We ran r2SCAN+rVV10 on amorphous SiBNH (atomic ratio Si:B:N:H = 30:7:31:32, density 2.419 g/cm³) (remark: a learned potential made the glass) and found that its calculated pressure is 4.4 GPa.

We ran r2SCAN on the Cr$_{3}$Ga/GaN (0001) interface and found that its interface energy per unit area is 2.21 J m-2.

We ran r2SCAN on Cu$_{2}$MnAl Heusler alloy (Fm$\bar{3}$m, no. 225) and found that its formation enthalpy is -0.2 eV atom⁻¹.

We ran HSE06 on a defect pair of a magnesium atom occupying a gallium lattice site and a beryllium atom occupying a gallium lattice site in beta-Ga$_{2}$O$_{3}$ (C2/m, no. 12) and found that its M$_{tot}$ (q = 0) is 0 μ_B, its M$_{tot}$ (q = -1) is 1 μ_B and its M$_{tot}$ (q = -2) is 0 μ_B.